Q: What does HSE06 hybrid DFT give for CdBeZn2O4 (I-42m)?
A: The computed band-gap energy is 2.71 eV.

Task: estimate the r2SCAN meta-GGA result for SrGa2O4 (I-42d).
Answer: electron effective mass 0.36 m_e

Q: What does r2SCAN meta-GGA give for Li3DyBi2S6 (C2/m) (remark: 4f levels left out)?
A: The energy above hull (E_hull) is 2 meV/atom, the calculated density is 5.19 g cm⁻³ and the formation energy E_f calculated with spin–orbit coupling (SOC) is -1.221 eV per atom.

Q: What does HSE06 hybrid DFT give for the (0 0 1) surface of Zn3Ta2O8 (C2/c) (outermost layer half a plane of Zn, subsurface 2 O, from the bulk band edges)?
A: The conduction band minimum below the vacuum level is 2.42 eV.